DFT results

hexagonal GaBNAs (No. 187), under biaxial strain of +1% in the (0001) plane, other dimensions fixed | r2SCAN+D3(BJ) | E<sub>strain</sub>: 5.197 meV atom⁻¹ | mean in-plane normal stress in the tension-positive convention: 5.161 GPa
cubic PtZr<sub>6</sub>Cl<sub>15</sub> (No. 229) | r²SCAN | molecular-field ordering temperature: 24 K | Curie–Weiss temperature: 24 K | bandwidth of the spin-wave dispersion: 170 meV